| compound | symmetry | case | method | remark | result |
|---|---|---|---|---|---|
| HfZrCl4 | Pm | - | PET-OMat-S+D3(BJ) (machine-learned potential) | - | highest Γ-point phonon frequency of the simulation cell 325.4 cm-1; excess enthalpy over a mechanical mixture of R3m ZrCl2 and R3m HfCl2 0.258 meV per atom |
| tetragonal Be3Fe | P4/mmm | [110] axis strained uniaxially by +0.8% | MACE-MPA-0 (machine-learned potential) | not the ground state | highest Γ-point phonon frequency of the simulation cell 574.8 cm-1; elastic strain energy 0.321 meV per atom; stress along the uniaxial loading direction (positive for tension) 1.551 GPa |
| monoclinic IBrCl2 | Cm | - | rVV10 | - | highest Γ-point phonon frequency of the simulation cell 275.3 cm-1 |
| monoclinic Ni4PtCo | P2/m | - | EAM (force field) | - | highest Γ-point phonon frequency of the simulation cell 303.9 cm-1 |